Computed values

- RbCaYCl₆ in P-31c, trigonal: r2SCAN+rVV10 hull distance 25 meV/atom, cohesive energy (E_coh) 4.36 eV/atom, mass density 2.44 g cm⁻³
- YBi₁₅Ti₁₂O₄₈ in P1, triclinic: r2SCAN meta-GGA hull distance 0.0 meV/atom, cohesive energy (E_coh) 5.42 eV/atom, mass density 7.77 g cm⁻³, ΔE_f with SOC -2.283 eV/atom
- K₂PS₅ in P-1, triclinic: r2SCAN+rVV10 hull distance 0.0 meV/atom, cohesive energy (E_coh) 3.45 eV/atom, mass density 2.13 g cm⁻³
- KVCl2F2 in Cmmm: r2SCAN+U hull distance 13 meV/atom, mass density 2.70 g cm⁻³
- K₂SrZrTe₄ in P2/m, monoclinic: r2SCAN+rVV10 hull distance 28 meV/atom, cohesive energy (E_coh) 3.87 eV/atom, mass density 4.49 g cm⁻³, ΔE_f with SOC -1.387 eV/atom
- Lu₃(SeO₃)₄F in P6₃, hexagonal: r2SCAN meta-GGA hull distance 0.0 meV/atom, cohesive energy (E_coh) 5.08 eV/atom, mass density 5.82 g cm⁻³
- SrPrCuSe3 in Pnma: r2SCAN+rVV10 (remark: 4f levels left out) hull distance 0.0 meV/atom, mass density 5.71 g cm⁻³
- SrLaCuTe₃ in Cmcm, orthorhombic: r2SCAN+rVV10 hull distance 39 meV/atom, cohesive energy (E_coh) 4.43 eV/atom, mass density 5.90 g cm⁻³, ΔE_f with SOC -1.454 eV/atom